Computed values

We ran DFT (r2SCAN) on Ca3PdZn2 (space group Pnma) and found that its shortest Pd–Zn bond length is 2.58 Å and its shortest Ca–Pd bond length is 3.00 Å.